DFT results

compound & symmetry & case & measured & functional & remark & phononic thermal conductivity κ$_{ph}$ parallel to the crystallographic b axis at 300 K from the BTE with a machine learning potential (MLP) [W/mK] & lattice thermal conductivity along the c axis at 300 K (BTE, MLIP) [W/mK] \\
\hline
epsilon-FeSi & P213 & temperature: 300 & thermal conductivity = 10 W/(m K) (298 K) & Boltzmann equation in PET-OMat, on a structure that the potential relaxed and DFT didn't & without scattering by electrons or spins & 17.34 & 17.34 \\